Simulation summary

GaAlPBi (Pmm2, orthorhombic) by PET-MAD-S 1.6 (machine-learned potential) => lowest optical phonon frequency at Γ (imaginary shown as negative) 68.86 cm^-1, direction-averaged lattice contribution to the thermal conductivity at 300 K 14.84 W m-1 K-1, lattice thermal conductivity (κ_xx + κ_yy + κ_zz)/3 at 300 K with one isotope per element 14.94 W m-1 K-1
Ta₂V₃Cr (R3̄m, rhombohedral), keeping the Zr₂V₃Cr lattice by DFT (PBEsol) => lowest optical phonon frequency at Γ (imaginary shown as negative) 136.4 cm^-1
ordered Ca₂NCl₀.₅I₀.₅ (R3̄m, rhombohedral) by DFT (PBEsol) => lowest optical phonon frequency at Γ (imaginary shown as negative) 64.08 cm^-1, average ε_∞ 5.307, direction-averaged lattice contribution to the thermal conductivity at 300 K 4.037 W m-1 K-1, phonon thermal conductivity perpendicular to the c-axis at 300 K 5.316 W m-1 K-1, κ_ph ∥ c at 300 K 1.477 W m-1 K-1, lattice thermal conductivity (κ_xx + κ_yy + κ_zz)/3 at 300 K with one isotope per element 4.086 W m-1 K-1
B4 MgSe, (112̄0) biaxial strain, ε = -0.75% by r2SCAN meta-GGA => lowest optical phonon frequency at Γ (imaginary shown as negative) 59.48 cm^-1, average ε_∞ 4.239, zero-frequency electronic refractive index (directional average) 2.059 [expt.: unstrained MgSe (halite type, Fm-3m): refractive index = 2.48 (at 589 nm); unstrained MgSe (rock-salt, Fm-3m): electronic permittivity = 5.95]
NiCu₂Al (I4/mmm, tetragonal) by MACE-MPA-0 (machine-learned potential) => lowest optical phonon frequency at Γ (imaginary shown as negative) 147.7 cm^-1
high-pressure δ-V₂O₅, under biaxial strain of +4.5% in the (010) plane, other dimensions fixed by DFT (PBEsol) => lowest optical phonon frequency at Γ (imaginary shown as negative) -41.91 cm^-1, average ε_∞ 8.353, zero-frequency electronic refractive index (directional average) 2.890 [expt.: unstrained V2O5 (Pmmn): electronic permittivity = 4, refractive index = 2.42]
ordered In₀.₅Ga₀.₅As₀.₂₅Sb₀.₇₅ (Pmm2, orthorhombic), under biaxial strain of +2% in the (100) plane, other dimensions fixed by DFT (PBEsol) => lowest optical phonon frequency at Γ (imaginary shown as negative) 39.49 cm^-1
Zr₂PdSi₂ (Immm, orthorhombic) by PET-OMat-S (machine-learned potential) => lowest optical phonon frequency at Γ (imaginary shown as negative) 117.2 cm^-1
NaHO (Cmc2₁, orthorhombic) by DFT (PBEsol) => lowest optical phonon frequency at Γ (imaginary shown as negative) 96.52 cm^-1, average ε_∞ 2.497, zero-frequency electronic refractive index (directional average) 1.580 [expt.: NaHO (orthorhombic, Cmcm): refractive index = 1.472 (at 589 nm, greatest principal value)]
Ir2Hg5 (C2/m) by PET-OMAD-S (machine-learned potential) => lowest optical phonon frequency at Γ (imaginary shown as negative) 38.29 cm^-1
ordered Hf₀.₅Zr₀.₅S₁.₅Te₀.₅ (P3m1, trigonal) by r2SCAN+rVV10 => lowest optical phonon frequency at Γ (imaginary shown as negative) 20.01 cm^-1
Rb₂PdH₆ (Fm3̄m, cubic), -1.6% [110] uniaxial strain by DFT (PBEsol) => lowest optical phonon frequency at Γ (imaginary shown as negative) 74.77 cm^-1, average ε_∞ 2.860, zero-frequency electronic refractive index (directional average) 1.691
ZrCuIn (F4̄3m, cubic) by MACE-MPA-0 (machine-learned potential) => lowest optical phonon frequency at Γ (imaginary shown as negative) 129.9 cm^-1
GeTe₂ (P3̄m1, trigonal), keeping the SiTe₂ lattice by DFT-LDA => lowest optical phonon frequency at Γ (imaginary shown as negative) 77.33 cm^-1
high-pressure clinoenstatite (MgSiO3) (C2/c), -1.5% biaxial strain in the (001) plane by r2SCAN meta-GGA => lowest optical phonon frequency at Γ (imaginary shown as negative) 171.2 cm^-1
YCo₄Ga (F4̄3m, cubic), -2% [001] uniaxial strain by PET-OMat-S (machine-learned potential) => lowest optical phonon frequency at Γ (imaginary shown as negative) 105.4 cm^-1